{"formula": "orthorhombic MgCa2Te3", "sg": "Immm", "xc": "DFT-PBEsol", "volume of the unit cell (12 atoms) [Å³]": 352.9}